First-principles data

LiBe<sub>2</sub>GaSe<sub>4</sub> [I-4, #82] / fully quasi-harmonic phonons in HSE06 (with r²SCAN's k-mesh correction) / full-QHA orientation-averaged linear expansion coefficient α<sub>L</sub> at 300 K with the HSE06 hybrid functional 8.8 10⁻⁶/K